BiO4Sc (space group P2/c) / r²SCAN / vibrational entropy (50 K): 6.6 J/(mol K) / vibrational entropy (100 K): 26.4 J/(mol K) / vibrational entropy (200 K): 73.8 J/(mol K) / vibrational entropy (298 K): 115.2 J/(mol K) / vibrational entropy (600 K): 206.4 J/(mol K) / vibrational entropy (1000 K): 279.6 J/(mol K)
CaYZn2 (space group P4/mmm) / r²SCAN / energy above hull: 15 meV/atom / cohesive energy: 2.61 eV/atom / states at Fermi level: 0.48 per eV per atom / unenhanced Sommerfeld coefficient: 4.48 mJ/(mol K²) / density: 4.64 g/cm³